Formula	Space group	System	Theory	Remark	Result	expt.
rock-salt SrTe	Fm-3m	-	DFT (LDA)	-	conduction-band effective mass 0.29 m₀	-
LiBaAs	#194	-	DFT (PBEsol)	doubtful	mean electronic dielectric constant ε∞ 9.867; static refractive index n(0) averaged over directions 3.141	-
ordered In0.2Ga0.2Al0.6As	#1	-	r2SCAN+rVV10	-	magnetic moment 0.00 Bohr magnetons per atom	-
Na3TiSb2	Ibam	double counting: fixed, kelvin: 600	PBEsol+DMFT at 600 K with a fixed double counting, paramagnetic	-	DMFT mass enhancement 2.2; coefficient of the T-linear electronic heat capacity per formula unit in DMFT 22.4 mJ/(mol K²); largest dynamically screened local magnetic moment along a single axis in the paramagnetic phase (DMFT) 0.8 μ_B; highest DMFT-calculated instantaneous local moment along the quantization axis 1.72 μ_B	-
ordered Nb0.5Ta0.5N	#164	-	DFT (r2SCAN)	-	lowest ω_opt(Γ) (< 0 if imaginary) 175.1 1/cm; 300 K lattice-scattering resistivity in the basal plane 20.12 μΩ-cm; phonon-induced electrical resistivity in the c direction at 300 K 25.80 μΩ-cm; electron-phonon mass enhancement parameter λ 0.382; electron mean free path (EMFP) at 300 K 8.849 nm	-
La3Pt4Ge4	#71	-	DFT (r2SCAN)	-	atomic volume 21.4 Å³/atom	-
BiHfSbO6	#149	-	hybrid DFT (HSE06)	-	computed electronic band gap 3.77 eV	-
TaO(AsO4)	#9	-	DFT (r2SCAN)	without LO-TO splitting	highest phonon wavenumber at q = 0 (without LO–TO splitting) 1023 1/cm	-
Na2BaPb	#225	-	r2SCAN+rVV10	-	magnetic moment 0.00 Bohr magnetons per atom	-
Si: the Si(001) surface with 2 B and 4 H added, structure 7fece4	-	-	PBEsol	-	E_rel (start = 0) -4.51 eV	-
Er2CuGe4O12	#2	-	DFT (PBE)	4f moments left out	magnetic moment 0.00 Bohr magnetons per atom	-
MnP-type chromium arsenide	-	(010) face, 3.6-Å-thick slab	DFT (r2SCAN)	-	D(E) averaged from about 0.4 eV below to about 0.4 eV above EF 0.310 states/eV per atom; spin polarisation of the electronic states near the Fermi level 84.43 %; max. atomic spin moment ms 3.023 μ_B	-
rock-salt zirconium mononitride	-	-2.25% equibiaxial strain in (001), other strain components zero	WC	-	lowest ω_opt(Γ) (< 0 if imaginary) 498.1 1/cm	-
TiNbAl2	#119	-	DFT (PBE)	-	atomic volume 16.6 Å³/atom	-
NaLiZnSi	#216	-	DFT (r2SCAN)	-	computed electronic band gap 0.35 eV	-
gallium(II) telluride	-	two-dimensional crystal	revTPSS	-	computed electronic band gap 1.63 eV	-
PtGe4	#125	(101) face, 5.7-Å-thick slab	DFT (PBE)	doubtful: it includes the strain energy of another functional's geometry	surface energy per unit area 0.59 J/m2	-
LiCaSb	#62	-	DD-r2SCANH with spin-orbit coupling	-	difference between the lowest direct and fundamental band gaps (E_dir − Eg) in DD-r2SCANH 0.00 eV	-
PbInS2	#166	-	DFT (r2SCAN)	-	formation enthalpy -0.55 eV per atom	-
Ba2SrSi3O9	P-1	-	a learned potential, Reuss's bound at 300 K, on a structure that the potential relaxed and DFT didn't	-	MLIP-predicted bulk modulus (Reuss average) at 300 K 71.8 GPa	-
SrRu2P2	#139	-	DFT (PBEsol)	-	ρ(300 K) 24.0 μΩ-cm	-
β-lithium nitride	-	-	DFT (r2SCAN)	-	conduction-band effective mass 0.35 m₀	-
B27 titanium monosilicide	-	(001) face, 9.9-Å-thick slab	RPBE	doubtful: it includes the strain energy of another functional's geometry	surface energy per unit area 2.31 J/m2	-
Sr4Bi2O	#107	-	r2SCAN+rVV10	-	electron effective mass for density of states calculations 0.30 m₀; lightest principal electron mass 0.19 m₀; electron effective mass in the heaviest direction 0.91 m₀; interband spacing to the next-higher band at the electron band edge 0.33 eV; hole DOS mass 0.84 m₀; hole effective mass in the lightest direction 0.28 m₀	-
BWO	#29	-	DFT (r2SCAN)	-	largest e33 over all crystal orientations 4.28 C/m2; piezoelectric charge coefficient d33 along the direction of its maximum 47.0 pC/N; highest longitudinal piezoelectric g constant 88.4 mV m/N; maximum shear piezoelectric coefficient 83.5 pC/N; hydrostatic piezoelectric charge coefficient 46.3 pC/N; maximum thickness-extensional electromechanical coupling k_t² 36.4 %	-
ferric sulfide	#81	-	DFT (r2SCAN)	-	D_calc 3.09 g cm⁻³; E_compound − E_competing phases 96 meV per atom; cohesive energy (E_coh) 4.08 eV per atom	Fe2S3 (phase not stated): density = 4.3 g/cm³ (given as specific gravity)
tribasic sodium phosphate	#161	-	DFT (r2SCAN)	-	magnetic moment 0.00 Bohr magnetons per atom	-
MgPd2Si	#225	-	DFT (r2SCAN)	-	atomic volume 14.3 Å³/atom	-
rubidium tetrachlorocuprate	#64	-	r2SCAN+rVV10	-	D_calc 3.24 g cm⁻³; E_compound − E_competing phases -6 meV per atom; cohesive energy (E_coh) 3.27 eV per atom	-
Nb9O18I10	C2/m	-	r2SCAN+rVV10	-	D_calc 4.78 g cm⁻³; E_compound − E_competing phases 27 meV per atom; cohesive energy (E_coh) 5.57 eV per atom	-
bandylite (CuH4BO4Cl)	-	-	r2SCAN+rVV10	-	formation enthalpy -1.37 eV per atom	-
KCaF3	Pnma	-	DFT (r2SCAN)	-	magnetic moment 0.00 Bohr magnetons per atom	-